Computed values

r²SCAN with HSE06 band edges gives HfO2 with a crystalline MoAlN2 overlayer, with 7 interfacial O atoms per nm² (remark: a learned potential made the glass; doubtful) a Schottky barrier to the valence band of 4.097 eV.

r²SCAN+rVV10 with HSE06 band edges predicts that a film of cubic Pt (100) on cubic Bi12SiO20 (110) (remark: this method failed a lab check: a barrier's change between two metals on one substrate) has a Schottky barrier to the valence band of 1.77 eV.

r²SCAN with HSE06 band edges gives crystalline Zr3Sc on amorphous Al2O3 with 4.5 O/nm² between them (remark: a learned potential made the glass; doubtful) a Schottky barrier to the valence band of 4.836 eV.

r²SCAN with HSE06 band edges predicts that HfSiO4 with a crystalline Os overlayer, with 4.5 interfacial O atoms per nm² (remark: a learned potential made the glass; doubtful) has a Schottky barrier to the valence band of 3.472 eV.

r²SCAN with hybrid band edges gives amorphous Ga1O0.91N0.39 on GaN (remark: a learned potential made the glass) a hole barrier height of 0.02 eV.

r²SCAN with HSE06 band edges predicts that HfO2 with a crystalline Ta3HfC4 overlayer, with 2 interfacial O atoms per nm² (remark: a learned potential made the glass; doubtful) has a Schottky barrier to the valence band of 3.105 eV.

r²SCAN with HSE06 band edges gives crystalline CrNb on amorphous ZrO2 (remark: a learned potential made the glass; doubtful) a Schottky barrier to the valence band of 4.11 eV.

r²SCAN with HSE06 band edges gives W3Zr on amorphous SiO2 (remark: a learned potential made the glass; doubtful) a Schottky barrier to the valence band of 5.487 eV.

r²SCAN with HSE06 band edges gives ZrO2 with a crystalline Ag overlayer, with 7 interfacial O atoms per nm² (remark: a learned potential made the glass; doubtful) a Schottky barrier to the valence band of 1.487 eV.

r²SCAN with HSE06 band edges predicts that ZrO2 with a crystalline MoN overlayer, with 4.5 interfacial O atoms per nm² (remark: a learned potential made the glass; doubtful) has a Schottky barrier to the valence band of 3.11 eV.

r²SCAN with HSE06 band edges gives HfO2 with a crystalline Mo overlayer, with 2 interfacial O atoms per nm² (remark: a learned potential made the glass; doubtful) a Schottky barrier to the valence band of 3.744 eV.

r²SCAN with HSE06 band edges gives ReY on amorphous ZrO2 (remark: a learned potential made the glass; doubtful) a Schottky barrier to the valence band of 4.382 eV.